First-principles data

formula; theory; result
hexagonal Ti2GaC(0001) grown on trigonal Mg4Ta2O9(0001); r²SCAN+rVV10; "minimum interfacial distance 2.05 Å; dipole-induced potential shift at the interface 3.85 eV"
cubic CoSb3(110) grown on rhombohedral RbLaSe2(10-14); r²SCAN+rVV10; minimum interfacial distance 2.31 Å
cubic ZrC(100) grown on orthorhombic BaAu2P4(001); r²SCAN+rVV10; minimum interfacial distance 1.80 Å
cubic RuAl(110) grown on cubic K2S(110); r²SCAN+rVV10; "minimum interfacial distance 2.50 Å; dipole-induced potential shift at the interface 3.17 eV"
P21/m MoTe2(001) on P63/mmc WS2(0001); r²SCAN+rVV10; "minimum interfacial distance 3.58 Å; dipole-induced potential shift at the interface -0.05 eV"
tetragonal MnGa(001) grown on orthorhombic Sb2Se3(100); r²SCAN+rVV10; minimum interfacial distance 2.42 Å
Fm-3m Cu(110) on P-4m2 InGaAs2(100) [zincblende (110)]; r²SCAN+rVV10; "minimum interfacial distance 2.31 Å; dipole-induced potential shift at the interface 0.03 eV"
orthorhombic CaPtO3(001) grown on trigonal HfSe2(0001), lattice match 2; r²SCAN+rVV10; minimum interfacial distance 2.86 Å
orthorhombic AuSn4(010) grown on tetragonal InGaSb2(100) [zincblende (110)]; r²SCAN+rVV10; "minimum interfacial distance 2.81 Å; dipole-induced potential shift at the interface -0.11 eV"
Pm-3m ThTe(111) on P63/mmc CaIn2P2(0001); r²SCAN+rVV10; "minimum interfacial distance 3.02 Å; dipole-induced potential shift at the interface -1.51 eV"
tetragonal ZrSiSe(001) grown on tetragonal SnO2(100); r²SCAN+rVV10; "minimum interfacial distance 2.91 Å; dipole-induced potential shift at the interface -1.23 eV"
Pm-3n Nb3Ge(110) on Fm-3m PbSe(110); r²SCAN+rVV10; "minimum interfacial distance 2.55 Å; dipole-induced potential shift at the interface -0.515 eV"